Calculated properties

| Formula | Symmetry | Functional | Result |
|---|---|---|---|
| tetragonal Sr2Pt4Si2As | I-4m2, no. 119 | r2SCAN | electric field gradient Vzz at Sr -1.96 ×10²¹ V/m²; asymmetry parameter of the electric field gradient at Sr 0.95; magnitude of the Sr quadrupole coupling constant 14.4 MHz; position of the highest-frequency peak in the strontium NQR spectrum 2.22 MHz; electric field gradient Vzz at Si -1.56 ×10²¹ V/m²; asymmetry parameter of the electric field gradient at Si 0.53 |
| triclinic C2H10F4MoN2O2 | P-1, no. 2 | r²SCAN+U+rVV10 | electric field gradient Vzz at Mo -10.3 ×10²¹ V/m²; asymmetry parameter of the electric field gradient at Mo 0.86; magnitude of the Mo quadrupole coupling constant 5.50 MHz; position of the highest-frequency peak in the molybdenum NQR spectrum 1.49 MHz |
| monoclinic Na2CaNpO4 | P2/m, no. 10 | r²SCAN+U | electric field gradient Vzz at Ca 2.52 ×10²¹ V/m²; asymmetry parameter of the electric field gradient at Ca 0.19; magnitude of the Ca quadrupole coupling constant 2.49 MHz; position of the highest-frequency peak in the calcium NQR spectrum 0.532 MHz |
| orthorhombic RaZn2Si2O7 | Cmcm, no. 63 | r2SCAN | electric field gradient Vzz at Ra 36.2 ×10²¹ V/m²; asymmetry parameter of the electric field gradient at Ra 0.32; electric field gradient Vzz at Zn -1.47 ×10²¹ V/m²; asymmetry parameter of the electric field gradient at Zn 0.78; magnitude of the Zn quadrupole coupling constant 4.33 MHz; position of the highest-frequency peak in the zinc NQR spectrum 1.19 MHz |